DFT results

Task: estimate the HSE06 hybrid DFT result for MnTe2S6(10-1) [C2/m, no. 12] (top layer S, then Te, from the bulk band edges).
Answer: surface electron affinity 5.11 eV